With DFT (r2SCAN), we obtain for CuAuGa (Ama2) a reflectance at 450 nm of 60 %, a reflectance at 550 nm of 62 %, a reflectance at 633 nm of 70 % and a reflectance at 650 nm of 71 %.
Calculations on Li2Ba4Cd3As6 (#63) with r²SCAN+rVV10 yield a Bader partial charge averaged over Li sites of 0.87 e, a Bader partial charge averaged over Ba sites of 1.30 e, a Bader partial charge averaged over Cd sites of 0.36 e and a Bader partial charge averaged over As sites of -1.34 e.
With r²SCAN+rVV10, we obtain for SrCaRhSi (#160) a real part of the dielectric function at 633 nm of -7.2 and a dielectric loss factor ε″ at 633 nm wavelength of 7.3.
With r²SCAN+rVV10, we obtain for YTeF (#129) an rms displacement of Y along c at 298 K of 0.102 Å, a √⟨u_⊥c²⟩ of Y at 298 K of 0.079 Å, an rms displacement of Te along c at 298 K of 0.097 Å, a √⟨u_⊥c²⟩ of Te at 298 K of 0.078 Å, an rms displacement of F along c at 298 K of 0.100 Å and a √⟨u_⊥c²⟩ of F at 298 K of 0.112 Å.